DFT results

r²SCAN predicts that rhombohedral GaZn$_2$AgSc$_4$ in R$\bar{3}$m has a density of states at the Fermi level of 0.67 per eV per atom.
r²SCAN predicts that tetragonal Sn$_2$Mg$_4$Ba in P4$_2$/mnm has a density of states at the Fermi level of 0.40 per eV per atom.
r²SCAN predicts that Ti6ZnC in R-3 has a density of states at the Fermi level of 0.86 per eV per atom.
r²SCAN predicts that tetragonal Sn$_2$ZnPdBa in I$\bar{4}$m2 has a density of states at the Fermi level of 0.37 per eV per atom.
r²SCAN predicts that tetragonal Rh$_3$Ni in I4/mmm has a density of states at the Fermi level of 1.05 per eV per atom.
r²SCAN predicts that tetragonal Zn$_2$PdTa in P4/mmm has a density of states at the Fermi level of 0.37 per eV per atom.
r²SCAN predicts that rhombohedral Au$_4$MgY$_2$Ca in R$\bar{3}$m has a density of states at the Fermi level of 0.51 per eV per atom.
r²SCAN gives rhombohedral In$_4$AgRh$_3$ in R$\bar{3}$m a density of states at the Fermi level of 0.32 per eV per atom.
r²SCAN gives monoclinic Y$_8$C$_3$O$_2$ in C2/m a density of states at the Fermi level of 0.48 per eV per atom.
r²SCAN predicts that orthorhombic AuSc$_4$C$_2$ in Cmcm has a density of states at the Fermi level of 0.50 per eV per atom.
r²SCAN gives CaGa2Bi in P4/mmm a density of states at the Fermi level of 0.42 per eV per atom.
r²SCAN gives tetragonal Pt$_3$VCa$_2$Si$_4$ in P$\bar{4}$m2 a density of states at the Fermi level of 0.47 per eV per atom.
r²SCAN predicts that Ag4GeP10 in R3m has a density of states at the Fermi level of 0.060 per eV per atom.
r²SCAN gives V4CrNi in P4/mmm a density of states at the Fermi level of 0.91 per eV per atom.
r²SCAN gives tetragonal ZnRu$_4$Zr$_3$ in P4/mmm a density of states at the Fermi level of 0.39 per eV per atom.
r²SCAN gives orthorhombic BiIn$_5$Ca$_2$ in Pbam a density of states at the Fermi level of 0.43 per eV per atom.
r²SCAN predicts that orthorhombic AlGaCa$_3$ in Cmcm has a density of states at the Fermi level of 0.44 per eV per atom.
r²SCAN gives KNi2P2 in C2/m a density of states at the Fermi level of 0.28 per eV per atom.
r²SCAN gives tetragonal PdIr$_2$Ti$_3$ in P4/mmm a density of states at the Fermi level of 0.77 per eV per atom.
r²SCAN predicts that Pt2AgAu in C2/m has a density of states at the Fermi level of 0.44 per eV per atom.
r²SCAN gives tetragonal TlRh$_2$Ce$_2$ in P4/mbm a density of states at the Fermi level of 1.24 per eV per atom.
r2SCAN+rVV10 predicts that hexagonal SnAsSe$_3$ in P6$_3$mc has a density of states at the Fermi level of 0.51 per eV per atom.
r2SCAN+rVV10 predicts that monoclinic Ba$_6$AsS$_2$I$_3$ in C2/m has a density of states at the Fermi level of 0.41 per eV per atom.
r²SCAN predicts that Ca8Pt2Sb in C2/m has a density of states at the Fermi level of 0.51 per eV per atom.